DFT results

* InGeSbTe4 (I-4m2): SevenNet-0 (machine-learned potential) unit cell volume 448.1 Å³, number of formula units Z 2, volume per atom 32.01 Å³
* Cd2HgSe2Te (P3m1): PET-OMAD-S (machine-learned potential) cell volume 181.6 Å³, number of atoms in the cell 6
* Ti3RuZn2 (P4/mmm): MACE-MPA-0 (machine-learned potential) conventional cell volume 91.18 Å³, number of formula units Z 1
* SrLaV2O6 (P1): r²SCAN+U volume of the conventional unit cell (10 atoms) 117.4 Å³
* CuAu-type CuGaSe2: rVV10 unit cell volume 92.63 Å³, number of atoms in the cell 4
* LaNiO2 (P4/mmm): RPBE unit cell volume (Z = 1) 54.68 Å³, volume per atom 13.67 Å³
* AgZn2InTe4 (I-42m): HSEsol unit cell volume 484.6 Å³, number of atoms in the cell 16, volume per atom 30.29 Å³
* EuAg2SnS4 (I222): DFT-r2SCAN volume of the unit cell 377.4 Å³, number of formula units Z 2
* wurtzite InN (P63mc): rSCAN unit-cell volume (Z = 2) 62.33 Å³, volume per atom 15.58 Å³
* ZrAg2In (P2/m): BEEF-vdW volume of the unit cell 84.64 Å³, number of formula units Z 1
* Na2Sr3LaCuZn4GeSi4 (R3m): r²SCAN+rVV10 cell volume (hexagonal axes) 1076 Å³, number of formula units Z 3, volume per atom 22.42 Å³
* LiNbO2 (P63/mmc): DFT-r2SCAN volume of the conventional unit cell 76.02 Å³, number of formula units Z 2